{"formula": "CuMnSeS", "sg": "R3m", "xc": "DFT (r2SCAN)", "states at the Fermi level [per eV per atom]": 0.49}
{"formula": "Sr2AlSn2 intermetallic", "sg": "Ibam", "xc": "DFT (r2SCAN)", "states at the Fermi level [per eV per atom]": 0.61}
{"formula": "scandium gallium sulfide Sc2GaS4", "sg": "Fd-3m", "xc": "DFT (r2SCAN)", "states at the Fermi level [per eV per atom]": 0.27}
{"formula": "cobalt tantalum sulfide Co2TaS3", "sg": "P21/m", "xc": "r²SCAN+rVV10", "states at the Fermi level [per eV per atom]": 0.028}
{"formula": "Y12Ni6Pb intermetallic", "sg": "Im-3", "xc": "DFT (r2SCAN)", "states at the Fermi level [per eV per atom]": 0.85}
{"formula": "ytterbium vanadium oxide YbV2O6", "sg": "C2/m", "xc": "r²SCAN+U", "states at the Fermi level [per eV per atom]": 0.42}
{"formula": "SrAu4Zn6 intermetallic", "sg": "P-6m2", "xc": "DFT (r2SCAN)", "states at the Fermi level [per eV per atom]": 0.40}
{"formula": "CaZrP2", "sg": "R-3m", "xc": "DFT (r2SCAN)", "states at the Fermi level [per eV per atom]": 0.11}
{"formula": "chromium manganese gallium carbide CrMnGaC", "sg": "R3m", "xc": "DFT (r2SCAN)", "states at the Fermi level [per eV per atom]": 0.29}
{"formula": "Zr3PTe3", "sg": "P21/m", "xc": "r²SCAN+rVV10", "states at the Fermi level [per eV per atom]": 0.42}
{"formula": "CoP3", "sg": "Im-3", "xc": "DFT (r2SCAN)", "states at the Fermi level [per eV per atom]": 0.015}
{"formula": "hafnium titanium boride HfTiB4", "sg": "Immm", "xc": "DFT (r2SCAN)", "states at the Fermi level [per eV per atom]": 0.11}
{"formula": "LaNiCuGaSn", "sg": "P4/nmm", "xc": "DFT (r2SCAN)", "states at the Fermi level [per eV per atom]": 0.59}
{"formula": "Ca2Y5Fe2 intermetallic", "sg": "Cmce", "xc": "DFT (r2SCAN)", "states at the Fermi level [per eV per atom]": 0.91}
{"formula": "cesium plutonium zirconium selenide Cs3Pu2ZrSe6", "sg": "C2/m", "xc": "r²SCAN+rVV10", "states at the Fermi level [per eV per atom]": 0.51}
{"formula": "LaPt2Au3", "sg": "P6/mmm", "xc": "DFT (r2SCAN)", "states at the Fermi level [per eV per atom]": 0.22}
{"formula": "HoCuPb intermetallic", "sg": "P63/mmc", "xc": "DFT (r2SCAN)", "states at the Fermi level [per eV per atom]": 0.30}
{"formula": "zirconium gold tin carbide Zr4AuSnC2", "sg": "P-6m2", "xc": "DFT (r2SCAN)", "states at the Fermi level [per eV per atom]": 0.56}
{"formula": "Ti5Ta2FeCo2", "sg": "P4/mbm", "xc": "DFT (r2SCAN)", "states at the Fermi level [per eV per atom]": 0.94}
{"formula": "Y12Co5Ga intermetallic", "sg": "Immm", "xc": "DFT (r2SCAN)", "states at the Fermi level [per eV per atom]": 0.63}
{"formula": "potassium silver fluoride K2Ag3F8", "sg": "P4/mmm", "xc": "DFT (r2SCAN)", "states at the Fermi level [per eV per atom]": 0.25}
{"formula": "Sr2MnZn3Ge4", "sg": "P-4m2", "xc": "DFT (r2SCAN)", "states at the Fermi level [per eV per atom]": 0.15}
{"formula": "Ti5MnGa2 intermetallic", "sg": "I4/mmm", "xc": "DFT (r2SCAN)", "states at the Fermi level [per eV per atom]": 0.49}
{"formula": "TaNbVW intermetallic", "sg": "F-43m", "xc": "DFT (r2SCAN)", "states at the Fermi level [per eV per atom]": 0.84}
{"formula": "YZr2In intermetallic", "sg": "Cmcm", "xc": "DFT (r2SCAN)", "states at the Fermi level [per eV per atom]": 0.75}
{"formula": "hafnium niobium carbide HfNbC2", "sg": "R-3m", "xc": "DFT (r2SCAN)", "states at the Fermi level [per eV per atom]": 0.31}
{"formula": "BaSbTeO6", "sg": "P312", "xc": "DFT (r2SCAN)", "states at the Fermi level [per eV per atom]": 0.32}
{"formula": "TiFeCo2 intermetallic", "sg": "P4/mmm", "xc": "DFT (r2SCAN)", "states at the Fermi level [per eV per atom]": 0.34}
{"formula": "AgNb4P2S20", "sg": "C2/c", "xc": "r²SCAN+rVV10", "states at the Fermi level [per eV per atom]": 0.12}
{"formula": "ErZrSb", "sg": "I4/mmm", "xc": "DFT (r2SCAN)", "states at the Fermi level [per eV per atom]": 0.94}
{"formula": "YCo6Ga6 intermetallic", "sg": "Immm", "xc": "DFT (r2SCAN)", "states at the Fermi level [per eV per atom]": 0.48}
{"formula": "MoRu3Ga2", "sg": "P4/mmm", "xc": "DFT (r2SCAN)", "states at the Fermi level [per eV per atom]": 0.69}